{"formula": "CaSn0.75Ru0.25O3", "sg": "Pnma", "case": "random alloy", "xc": "r2SCAN meta-GGA", "mixing energy per atom (ΔE_mix) [meV/atom]": 16.7, "Ω (regular solution model) [eV per shared site]": 0.445, "net spin moment ms [μ_B/atom]": 0.10, "ρ_calc [g cm⁻³]": 5.54, "volume in excess of the Vegard's law prediction [%]": 0.2}